{"formula": "NOF", "sg": "#19", "xc": "r2SCAN+rVV10", "modulus of elasticity in shear [GPa]": 7, "Young's modulus [GPa]": 16}
{"formula": "SrSi7P10", "sg": "P1", "xc": "DFT-r2SCAN", "modulus of elasticity in shear [GPa]": 36.3, "Young's modulus [GPa]": 90.2, "Poisson's coefficient ν": 0.24, "crystal density [g cm⁻³]": 2.69, "incompressibility K [GPa]": 58.1, "A^U": 1.0}
{"formula": "Ge₂Te₃", "sg": "#162", "xc": "r2SCAN+D4", "modulus of elasticity in shear [GPa]": 8, "Young's modulus [GPa]": 21}
{"formula": "ZnGa₂SnAs₄", "sg": "#121", "xc": "DFT-r2SCAN", "modulus of elasticity in shear [GPa]": 41, "Young's modulus [GPa]": 102}
{"formula": "Y₄ZrP₅", "sg": "#139", "xc": "DFT-r2SCAN", "modulus of elasticity in shear [GPa]": 70.0, "Young's modulus [GPa]": 170, "Poisson's coefficient ν": 0.21, "crystal density [g cm⁻³]": 4.57, "incompressibility K [GPa]": 98.6, "A^U": 0.44}
{"formula": "TiV₄W₃", "sg": "#123", "xc": "DFT-r2SCAN", "modulus of elasticity in shear [GPa]": 56.1, "Young's modulus [GPa]": 155, "Poisson's coefficient ν": 0.38, "crystal density [g cm⁻³]": 11.4, "incompressibility K [GPa]": 214, "A^U": 0.71}
{"formula": "La₃RhIn₃Sn₂", "sg": "#189", "xc": "DFT-r2SCAN", "modulus of elasticity in shear [GPa]": 41.1, "Young's modulus [GPa]": 101, "Poisson's coefficient ν": 0.23, "crystal density [g cm⁻³]": 7.57, "incompressibility K [GPa]": 63.4, "A^U": 0.31}
{"formula": "Ni7Pt", "sg": "Fm-3m", "xc": "DFT-r2SCAN", "modulus of elasticity in shear [GPa]": 98, "Young's modulus [GPa]": 255}
{"formula": "cubic perovskite CsSrCl₃", "xc": "r2SCAN+rVV10", "modulus of elasticity in shear [GPa]": 12.2, "Young's modulus [GPa]": 31.4, "Poisson's coefficient ν": 0.29, "crystal density [g cm⁻³]": 3.05, "incompressibility K [GPa]": 24.9, "A^U": 2.8}
{"formula": "AgRhS₂", "sg": "#11", "xc": "DFT-r2SCAN", "modulus of elasticity in shear [GPa]": 25.3, "Young's modulus [GPa]": 69.8, "Poisson's coefficient ν": 0.38, "crystal density [g cm⁻³]": 5.90, "incompressibility K [GPa]": 94.2, "A^U": 5.1}
{"formula": "Ca₃AgIn₁₂", "sg": "#123", "xc": "DFT-r2SCAN", "modulus of elasticity in shear [GPa]": 18.1, "Young's modulus [GPa]": 47.7, "Poisson's coefficient ν": 0.32, "crystal density [g cm⁻³]": 6.63, "incompressibility K [GPa]": 43.3, "A^U": 0.06}
{"formula": "ZnPt₂RhO₆", "sg": "#65", "xc": "DFT-r2SCAN", "modulus of elasticity in shear [GPa]": 71.9, "Young's modulus [GPa]": 194, "Poisson's coefficient ν": 0.35, "crystal density [g cm⁻³]": 9.79, "incompressibility K [GPa]": 218, "A^U": 1.8}
{"formula": "Sr₃Ga₂O₆", "sg": "#205", "case": "non-spin-polarized", "xc": "DFT-r2SCAN", "modulus of elasticity in shear [GPa]": 41.1, "Young's modulus [GPa]": 107}
{"formula": "C₁₆H₁₆N₂O₄", "sg": "#2", "xc": "r2SCAN+rVV10", "modulus of elasticity in shear [GPa]": 5.9, "Young's modulus [GPa]": 15.6, "Poisson's coefficient ν": 0.33, "crystal density [g cm⁻³]": 1.52, "incompressibility K [GPa]": 13.3, "A^U": 9.3}
{"formula": "BaSr3Sb2O", "sg": "I4mm", "xc": "r2SCAN+rVV10", "modulus of elasticity in shear [GPa]": 27.6, "Young's modulus [GPa]": 68.0, "Poisson's coefficient ν": 0.23, "crystal density [g cm⁻³]": 4.96, "incompressibility K [GPa]": 41.6, "A^U": 0.26}
{"formula": "Ba₂Mg₁₂Si₇", "sg": "#174", "xc": "DFT-r2SCAN", "modulus of elasticity in shear [GPa]": 40.4, "Young's modulus [GPa]": 97.0, "Poisson's coefficient ν": 0.20, "crystal density [g cm⁻³]": 2.76, "incompressibility K [GPa]": 54.3, "A^U": 0.09}
{"formula": "Pt5TlP", "sg": "P4/mmm", "xc": "DFT-r2SCAN", "modulus of elasticity in shear [GPa]": 53.7, "Young's modulus [GPa]": 149, "Poisson's coefficient ν": 0.38, "crystal density [g cm⁻³]": 17.8, "incompressibility K [GPa]": 211, "A^U": 1.9}
{"formula": "ZnScInF₆", "sg": "#149", "xc": "DFT-r2SCAN", "modulus of elasticity in shear [GPa]": 11.6, "Young's modulus [GPa]": 31.4, "Poisson's coefficient ν": 0.36, "crystal density [g cm⁻³]": 3.72, "incompressibility K [GPa]": 31.2, "A^U": 1.3}
{"formula": "HfRuRh₂In₂", "sg": "#99", "xc": "DFT-r2SCAN", "modulus of elasticity in shear [GPa]": 67, "Young's modulus [GPa]": 178}
{"formula": "SrZr₄Se₈", "sg": "#166", "xc": "r2SCAN+rVV10", "modulus of elasticity in shear [GPa]": 26, "Young's modulus [GPa]": 64}
{"formula": "Pd₂AgZn₉", "sg": "#123", "xc": "DFT-r2SCAN", "modulus of elasticity in shear [GPa]": 31.3, "Young's modulus [GPa]": 86.5, "Poisson's coefficient ν": 0.38, "crystal density [g cm⁻³]": 8.88, "incompressibility K [GPa]": 120, "A^U": 7.1}
{"formula": "Lu2WO6", "sg": "P2/c", "xc": "DFT-r2SCAN", "modulus of elasticity in shear [GPa]": 85, "Young's modulus [GPa]": 221}
{"formula": "TbHP₄O₁₂", "sg": "#14", "xc": "DFT-r2SCAN", "modulus of elasticity in shear [GPa]": 29.9, "Young's modulus [GPa]": 70.8, "Poisson's coefficient ν": 0.18, "crystal density [g cm⁻³]": 3.41, "incompressibility K [GPa]": 35.6, "A^U": 0.51}
{"formula": "MgNb₄Pt₅", "sg": "#123", "xc": "DFT-r2SCAN", "modulus of elasticity in shear [GPa]": 115, "Young's modulus [GPa]": 292, "Poisson's coefficient ν": 0.28, "crystal density [g cm⁻³]": 14.2, "incompressibility K [GPa]": 217, "A^U": 0.70}
{"formula": "TiMo₂GaC₂", "sg": "#194", "xc": "DFT-r2SCAN", "modulus of elasticity in shear [GPa]": 137, "Young's modulus [GPa]": 345, "Poisson's coefficient ν": 0.26, "crystal density [g cm⁻³]": 7.68, "incompressibility K [GPa]": 237, "A^U": 0.08}
{"formula": "BaLaBS4", "sg": "P21/m", "xc": "DFT-r2SCAN", "modulus of elasticity in shear [GPa]": 23.1, "Young's modulus [GPa]": 59.3, "Poisson's coefficient ν": 0.28, "crystal density [g cm⁻³]": 4.24, "incompressibility K [GPa]": 43.4, "A^U": 1.4}
{"formula": "V₂Fe₄BeSi", "sg": "#166", "xc": "DFT-r2SCAN", "modulus of elasticity in shear [GPa]": 172, "Young's modulus [GPa]": 423}
{"formula": "NiSO₄", "sg": "#31", "xc": "r2SCAN+U", "modulus of elasticity in shear [GPa]": 55.3, "Young's modulus [GPa]": 139, "Poisson's coefficient ν": 0.26, "crystal density [g cm⁻³]": 4.09, "incompressibility K [GPa]": 94.7, "A^U": 0.03, "experiment": "NiSO4 (orthorhombic, Cmcm): density 4.01 g/cm³ (298 K)"}
{"formula": "Ca₃W₂N₆", "sg": "#139", "xc": "DFT-r2SCAN", "modulus of elasticity in shear [GPa]": 64.3, "Young's modulus [GPa]": 169, "Poisson's coefficient ν": 0.32, "crystal density [g cm⁻³]": 6.39, "incompressibility K [GPa]": 149, "A^U": 1.3}
{"formula": "ScCuAuIn", "sg": "F-43m", "xc": "DFT-r2SCAN", "modulus of elasticity in shear [GPa]": 33.3, "Young's modulus [GPa]": 91.1, "Poisson's coefficient ν": 0.37, "crystal density [g cm⁻³]": 9.85, "incompressibility K [GPa]": 114, "A^U": 4.3}
{"formula": "BiCdS₂Cl", "sg": "#62", "xc": "DFT-r2SCAN", "modulus of elasticity in shear [GPa]": 19.5, "Young's modulus [GPa]": 50.6, "Poisson's coefficient ν": 0.30, "crystal density [g cm⁻³]": 5.78, "incompressibility K [GPa]": 41.0, "A^U": 0.37}
{"formula": "La2Pt2In", "sg": "Cmmm", "xc": "DFT-r2SCAN", "modulus of elasticity in shear [GPa]": 28.7, "Young's modulus [GPa]": 77.0, "Poisson's coefficient ν": 0.34, "crystal density [g cm⁻³]": 10.2, "incompressibility K [GPa]": 79.8, "A^U": 0.76}